At the r²SCAN level, Ti6Rh5Zn (space group C2/m) shows an energy above hull of 45 meV/atom, a cohesive energy of 5.44 eV/atom, a states at Fermi level of 0.67 per eV per atom, an unenhanced Sommerfeld coefficient of 19.1 mJ/(mol K²) and a density of 8.07 g/cm³.

According to r²SCAN, Cu2Pd5V (space group #55) has an energy above hull of 28 meV/atom, a cohesive energy of 4.29 eV/atom, a states at Fermi level of 0.58 per eV per atom, an unenhanced Sommerfeld coefficient of 10.96 mJ/(mol K²) and a density of 10.54 g/cm³.

At the r²SCAN level, Ru5Sc2SiB2 (space group #127) shows an energy above hull of 0.0 meV/atom, a cohesive energy of 6.37 eV/atom, a states at Fermi level of 0.75 per eV per atom, an unenhanced Sommerfeld coefficient of 17.7 mJ/(mol K²) and a density of 8.39 g/cm³.

At the r²SCAN level, Zn6AuAg3 (space group #11) shows an energy above hull of 34 meV/atom, a cohesive energy of 2.15 eV/atom, a states at Fermi level of 0.24 per eV per atom, an unenhanced Sommerfeld coefficient of 5.7 mJ/(mol K²), a density of 9.89 g/cm³ and a formation energy with spin-orbit coupling of -0.071 eV/atom.

At the r²SCAN level, AlZn2Pd8 (space group #12) shows an energy above hull of 33 meV/atom, a cohesive energy of 4.05 eV/atom, a states at Fermi level of 0.32 per eV per atom, an unenhanced Sommerfeld coefficient of 8.2 mJ/(mol K²) and a density of 10.51 g/cm³.

According to r²SCAN, Al2GaZr (space group #139) has an energy above hull of 17 meV/atom, a cohesive energy of 4.45 eV/atom, a states at Fermi level of 0.29 per eV per atom, an unenhanced Sommerfeld coefficient of 2.68 mJ/(mol K²) and a density of 5.11 g/cm³.

According to r²SCAN+rVV10, Cs2AgSnCl6 (space group I4/mmm) has an energy above hull of 54 meV/atom, a cohesive energy of 3.25 eV/atom, a states at Fermi level of 0.13 per eV per atom, an unenhanced Sommerfeld coefficient of 3.1 mJ/(mol K²), a density of 4.04 g/cm³ and a formation energy with spin-orbit coupling of -1.637 eV/atom.

According to r²SCAN, NbSrBaO4 (space group #107) has an energy above hull of 56 meV/atom, a cohesive energy of 6.11 eV/atom, a states at Fermi level of 0.25 per eV per atom, an unenhanced Sommerfeld coefficient of 4.06 mJ/(mol K²) and a density of 5.90 g/cm³.